Calculated properties

Q: What does hybrid DFT (HSE06) give for monoclinic CsKPH5 [Cm]?
A: The P-site bond length averaged over the 3 nearest neighbours is 1.438 Å.